DFT results

## Cd₄S₃Se in Pm, #6
DFT-r2SCAN results
unit-cell volume: 419.5 Å³
number of formula units Z: 2
volume per atom: 26.22 Å³

## CaIn₂ in P6₃/mmc, #194
DFT-r2SCAN results
unit-cell volume (Z = 2): 162.7 Å³

## TiPdS₂ in R3̄m, #166
AM05 results
unit-cell volume (hexagonal axes, Z = 3): 207.2 Å³

## PtGe₃S₂Se₂ in Imm2, #44
DFT-PBE results
unit-cell volume (16 atoms): 318.2 Å³

## CoIr₂Ge₄ in C2/m, #12
DFT-r2SCAN results
unit-cell volume: 212.7 Å³
number of atoms in the cell: 14
volume per atom: 15.19 Å³

## Hf₂ZrTiS₈ in P2/m, #10
PET-OMAD-S+D3(BJ) (machine-learned potential) results
unit-cell volume: 233.4 Å³
number of formula units Z: 1

## Nb2FeCo in C2/m
DFT-r2SCAN results
unit-cell volume (Z = 10): 578.4 Å³

## HfTi₂SiO₈ in Pmmm, #47
DFT-PBEsol results
unit-cell volume: 125.2 Å³
number of formula units Z: 1

## Ca2V3O8 in C2/m
DFT-PBEsol results
remark: doubtful
unit-cell volume: 300.0 Å³
number of atoms in the cell: 26

## MnP-type NiGe
DFT-PBEsol results
unit-cell volume: 105.0 Å³
number of atoms in the cell: 8
volume per atom: 13.12 Å³

## Fe₉PtNi₂ in P4/mmm, #123
DFT-PBE results
unit-cell volume: 146.5 Å³
number of formula units Z: 1

## Zr₆RuSn₂ in P6̄2m, #189
DFT-r2SCAN results
unit-cell volume: 196.9 Å³
number of formula units Z: 1

## Ba₄Nd₂Cu₂O₉ in P4̄n2, #118
r2SCAN+U results
unit-cell volume (Z = 2): 555.6 Å³
volume per atom: 16.34 Å³

## Mg₃Ir₂Ag in P4/mmm, #123
DFT-HSE06 results
unit-cell volume: 94.30 Å³
number of formula units Z: 1

## Cs2CeF6 in P-3m1
DFT-PBE results
unit-cell volume: 201.4 Å³
number of formula units Z: 1
volume per atom: 22.38 Å³

## InGaAl₄N₅As in Cm, #8
PET-OMat-S (machine-learned potential) results
unit-cell volume: 316.9 Å³
number of formula units Z: 2
volume per atom: 13.21 Å³